Crystal & Symmetry & Theory & Result \\
\hline
AlIn2ScN4 & Cmmm, #65 & PET-MAD-S 1.6 (machine-learned potential) & unit cell volume 179.2 Å³; number of formula units Z 2; volume per atom 11.20 Å³ \\
NaSb2O2Cl3 & C2/m, #12 & r2SCAN+rVV10 & unit cell volume 361.8 Å³; number of formula units Z 2 \\